Computed values

Q: What does rSCAN give for Co3Se4V (P-43m, No. 215)?
A: The unit cell volume is 148.7 Å³ and the number of atoms in the cell is 8.

Task: estimate the PET-MAD-S 1.6 (machine-learned potential) result for SrZn5 (P6/mmm, No. 191).
Answer: cell volume (6 atoms) 109.4 Å³

Q: What does DFT (r2SCAN) give for CdLiO4V (I-4, No. 82)?
A: The unit-cell volume (Z = 2) is 190.4 Å³.

Q: What does DFT (r2SCAN) give for CMnTi3 (P4/nmm, No. 129)?
A: The unit-cell volume (Z = 2) is 138.9 Å³.

Q: What does PBE+D3(BJ) give for coloradoite (HgTe)?
A: The unit cell volume (Z = 4) is 282.7 Å³ and the volume per atom is 35.33 Å³.

Task: estimate the hybrid DFT (HSE06) result for AgOY (P4/nmm, No. 129).
Answer: unit cell volume (Z = 2) 112.1 Å³ and volume per atom 18.68 Å³

Task: estimate the DFT (r2SCAN) result for rock-salt LuS.
Answer: volume of the unit cell (8 atoms) 153.3 Å³

Task: estimate the DFT (PBEsol) result for O3Sc2 (C2/m, No. 12).
Answer: unit cell volume 237.0 Å³ and number of formula units Z 4

Task: estimate the DFT (PBEsol) result for CaYCu4 (F-43m).
Answer: volume of the unit cell 396.4 Å³ and number of formula units Z 4

Task: estimate the MACE-MPA-0 (machine-learned potential) result for Sr2NbGaO6 (Fm-3m).
Answer: volume of the conventional unit cell (40 atoms) 511.2 Å³

Q: What does DFT (r2SCAN) give for Al2CuPSe2 (I-4m2, No. 119)?
A: The unit cell volume (Z = 2) is 254.8 Å³.

Task: estimate the DFT (r2SCAN) result for FSeY (P6_3/mmc, No. 194).
Answer: conventional cell volume 256.9 Å³ and number of formula units Z 4

Task: estimate the DFT (r2SCAN) result for AgAu9Cu2 (P4/mmm, No. 123).
Answer: unit cell volume 198.6 Å³, number of atoms in the cell 12 and volume per atom 16.55 Å³

Task: estimate the CHGNet 0.3.0+D3(BJ) (machine-learned potential) result for HfO6SnSr2 (P4/m, No. 83).
Answer: unit-cell volume (Z = 1) 136.0 Å³

Task: estimate the PET-OMat-S (machine-learned potential) result for Al5Co4Ta (P4/mmm, No. 123).
Answer: unit cell volume (10 atoms) 126.1 Å³

Task: estimate the DFT (PBEsol) result for LiPd2Pt (P4/mmm, No. 123).
Answer: conventional cell volume (4 atoms) 55.69 Å³ and volume per atom 13.92 Å³

Task: estimate the DFT (r2SCAN) result for Cd7SeTe7Zn (Pmm2, No. 25).
Answer: conventional cell volume 536.3 Å³ and number of formula units Z 1

Task: estimate the DFT (PBEsol) result for Ag7Pb (Fm-3m, No. 225).
Answer: unit cell volume (Z = 4) 571.7 Å³

Task: estimate the DFT (r2SCAN) result for ScPt (Cmcm).
Answer: volume of the unit cell 148.6 Å³ and number of atoms in the cell 8

Q: What does PET-MAD-S 1.6 (machine-learned potential) give for F2RbTl (Amm2, No. 38)?
A: The volume of the conventional unit cell (8 atoms) is 182.5 Å³.

Task: estimate the SevenNet-l3i5+D3(BJ) (machine-learned potential) result for Mg4O5Zn (C2/m, No. 12).
Answer: conventional cell volume 188.9 Å³ and number of formula units Z 2

Q: What does SevenNet-0 (machine-learned potential) give for B2Cd2O7Si (P-42_1m, No. 113)?
A: The conventional cell volume (24 atoms) is 247.7 Å³.

Q: What does PBEsol+D3(BJ) give for Al2As3Ga2P (P3m1, No. 156)?
A: The volume of the conventional unit cell is 174.0 Å³ and the number of formula units Z is 1.

Q: What does OFR2 give for HgPb2S2Se (P-3m1, No. 164)?
A: The conventional cell volume is 149.0 Å³ and the number of formula units Z is 1.